Ca2AgSn8 (P4/mmm); DFT (r2SCAN); shortest Ag–Sn bond length: 2.93 Å; shortest Ca–Sn bond length: 3.32 Å; minimum Sn–Sn interatomic distance: 3.35 Å
Ca2FeNbO6 (P21/c); r2SCAN+U; vibrational free energy at 50 K: 63 meV/atom; vibrational free energy at 100 K: 61 meV/atom; vibrational free energy at 200 K: 53 meV/atom; vibrational free energy at 298 K: 37 meV/atom; vibrational free energy at 600 K: -50 meV/atom; vibrational free energy at 1000 K: -220 meV/atom
Cs3K3MnCl8 (R-3m); r2SCAN+U+rVV10; local magnetic moment on Mn: 4.55 μ_B
BaPt3Al5 (Cmcm); DFT (r2SCAN); absorptive part of the interband relative permittivity at 3 eV: 9.1; absorptive part of the interband relative permittivity at 5 eV: 5.7
RuAsO4 (I41md); WC; average DOS within approximately ±0.4 eV of the Fermi level: 0.391 states/eV per atom
MgRh2Sb (Fm-3m); DFT (r2SCAN); real relative permittivity (n² − k²) at 633 nm: 4.0; Im(ε) at 633 nm: 12
LiGaSe2 (Pna21), calculated at 300 K; DFT (r2SCAN); a-axis κph within one 100 nm crystallite: 3.7 W/m·K; lattice thermal conductivity along the b axis within a single 100 nm grain: 3.3 W/m·K; κL ∥ c (within one 100 nm grain): 3.9 W/m·K
Ba3La4O9 (Cc); DD-RSH-CAM with spin-orbit coupling; computed VBM–CBM gap: 6.19 eV
AgMgZnF6 (C2/c); DFT (r2SCAN); average on-site IFC (Ag): 189 N/m; average on-site IFC (Mg): 195 N/m; average on-site IFC (Zn): 191 N/m; average on-site IFC (F): 108 N/m
VO(PO4) (C2/c); DFT (r2SCAN); electric field gradient (EFG) Vzz at vanadium nuclei: -8.45 ×10²¹ V/m²; vanadium electric field gradient (EFG) asymmetry parameter: 0.26; abs(CQ) for V: 10.6 MHz; maximum vanadium nuclear quadrupole resonance (NQR) frequency: 2.26 MHz; electric field gradient (EFG) Vzz at phosphorus nuclei: 1.42 ×10²¹ V/m²; phosphorus electric field gradient (EFG) asymmetry parameter: 0.67
MgCdS2 (P-4m2), (001) in-plane biaxial strain of -3.6%; DFT (PBEsol); computed VBM–CBM gap: 2.00 eV
YHBrI (P-3m1), 2D form, 1 monolayer; HSE06+D3; cleaving energy: 0.17 J/m²